Compound & Symmetry & Theory & Energy above hull [meV/atom] & Cohesive energy [eV/atom] & Density [g/cm³] \\
\hline
Cs2GeB4S9 & C2 & r2SCAN+rVV10 & 0.0 & 4.45 & 2.81 \\
Sr2CuGaO3S & P4/nmm & r²SCAN & 15 & 4.94 & 5.50 \\